{"compound": "P63mc ZnO(11-20) on P63mc GaN(11-20), fit 2", "method": "r2SCAN+rVV10", "work of separation [J/m²]": 3.53, "shortest distance across [Å]": 1.93, "interface dipole [eV]": -0.182}
{"compound": "Bi (0001) (R-3m)/CuMnAs (001) (P4/nmm) interface", "method": "r2SCAN+rVV10", "work of separation [J/m²]": 1.33, "shortest distance across [Å]": 2.59, "contact potential [eV]": -0.674}
{"compound": "P63/mmc BaNiO3(11-20) on R-3m B(01-12)", "method": "r2SCAN+rVV10", "work of separation [J/m²]": 3.59, "shortest distance across [Å]": 1.34, "interface dipole [eV]": -0.94}
{"compound": "BN (111)A (F-43m)/Ga2O3 (0001) (R-3c) interface, coincidence cell 2", "method": "r2SCAN+rVV10", "work of separation [J/m²]": 3.43, "shortest distance across [Å]": 1.65, "interface dipole [eV]": 0.972}
{"compound": "Ga2AsP (112) (P-4m2) [zincblende (110)]/AlSb (110) (F-43m) interface", "method": "r2SCAN+rVV10", "work of separation [J/m²]": 0.824, "shortest distance across [Å]": 2.40, "interface dipole [eV]": 0.0270}
{"compound": "NiAl (110) (Pm-3m)/TiSe (10-10) (P63/mmc) interface", "method": "r2SCAN+rVV10", "work of separation [J/m²]": 1.41, "shortest distance across [Å]": 2.35, "contact potential [eV]": 0.93}
{"compound": "Fm-3m Al(110) on Ia-3 In2O3(110), fit 2", "method": "r2SCAN+rVV10", "remark": "this method failed a lab check: work of separation", "work of separation [J/m²]": 2.34}
{"compound": "Mo(110) on ZrSiO4(100) (zircon structure)", "method": "r2SCAN+rVV10", "remark": "this method failed a lab check: a work of adhesion's change between two substrates", "work of separation [J/m²]": 1.28, "work of adhesion (at most twice the metal's surface energy) [J/m²]": 1.28, "contact angle [degrees]": 128}
{"compound": "GeTe (100) (Fm-3m)/SnF4 (001) (I4/mmm) interface", "method": "r2SCAN+rVV10", "work of separation [J/m²]": 0.48, "shortest distance across [Å]": 2.51, "interface dipole [eV]": -2.92}
{"compound": "Ti3Se4 (10-10) (P63/m)/Si2N2O (110) (Cmc21) interface", "method": "r2SCAN+rVV10", "remark": "this method failed a lab check: work of separation", "work of separation [J/m²]": 1.51}
{"compound": "InGaSb2 (100) (P-4m2) [zincblende (110)]/GeSe (100) (Pnma) interface", "method": "r2SCAN+rVV10", "work of separation [J/m²]": 0.33, "shortest distance across [Å]": 3.04, "interface dipole [eV]": -0.20}
{"compound": "MgF2 (100) (P42/mnm)/MoTe2 (0001) (P63/mmc) interface", "method": "r2SCAN+rVV10", "work of separation [J/m²]": 0.24, "shortest distance across [Å]": 3.30, "interface dipole [eV]": 0.32}